PBEsol+DMFT gives rhombohedral CrRu2Pb [R-3m, No. 166] a largest lasting moment of a d shell in the paramagnet of 2.863 μB and a largest instantaneous moment of a d shell of 3.217 μB.

PET-OMAD-S (machine-learned potential) gives orthorhombic BaCaZnTe3 [Cmcm, No. 63] a formation energy of -1.3 eV/atom.

DFT-r2SCAN gives trigonal MgSbAsO6 [P-31c, No. 163] (at T = 600 K) a frequency below which heat is carried (50%) of 96 cm-1 and a frequency below which heat is carried (90%) of 283 cm-1.

the study of a defect in HSE06 (with r2SCAN's lattice and size correction) gives O vacancy in K2NbSbO6 [Fm-3m] a defect's donor level by HSE06, below the conduction-band bottom of 1.82 eV, a defect's acceptor level by HSE06, above the valence-band top of 3.61 eV and a distance of the anion vacancy's deepest level from a band edge, by HSE06 of 1.82 eV.

DFT-r2SCAN gives (Ta0.59Nb0.41)2O5 glass (remark: a learned potential made the glass) a static dielectric constant of 20.484.

DFT-r2SCAN predicts that monoclinic BaIn2F8 [C2/m, No. 12] (at T = 300 K) has a cubic forces at classical thermal displacements percent of harmonic of 18, a four phonon percent of heat carrying phonons scattering of 6 and a tunnelling percent of conductivity of 17.

DFT-r2SCAN predicts that tetragonal In2MoO6 [P42/mnm, No. 136] (at T = 300 K) has a frequency below which heat is carried in 100 nm grains (50%) of 99 cm-1 and a frequency below which heat is carried in 100 nm grains (90%) of 202 cm-1.

DFT-r2SCAN predicts that orthorhombic Y3MgN [Pmmm, No. 47] has a states at the Fermi level per eV per atom of its element (Y 4d) of 0.84 and a states at the Fermi level per eV per atom of its element (N 2p) of 0.042.